DFT results

PET-OMAD-S (machine-learned potential) gives beta-cristobalite O2Si (I-42d) a conventional cell volume (Z = 4) of 182.9 Å³. MACE-MPA-0 (machine-learned potential) gives scandium zirconium arsenide (ScZr2As) (Cmcm) a cell volume of 336.5 Å³ and a number of formula units Z of 4. r²SCAN predicts that Cd2S2TeZn (P3m1) has a unit cell volume (Z = 1) of 158.4 Å³. PBEsol predicts that Ba3SrAu2O (C2/m) (remark: doubtful: it relaxed to a cell whose proportions differ from the given one's by over 8%) has a volume of the conventional unit cell of 435.0 Å³ and a number of formula units Z of 2.